DFT results

We ran r2SCAN on 6H-SiC(000-1) contacted by ErPt2 and found that its γ_int is 1.06 J/m2.